{"formula": "AgNa2Sb", "sg": "Cmcm", "xc": "r²SCAN+rVV10", "G [GPa]": 17, "modulus of elasticity [GPa]": 43}
{"formula": "Ba2GeO2S2", "sg": "P2_1/m", "xc": "MACE-MPA-0 (machine-learned potential)", "B_0 [GPa]": 37}